CoPd5 (R32, #155) was studied in r2SCAN, where its fractional change in magnetic moment per fractional change in volume equals -0.11 and its B equals 176 GPa.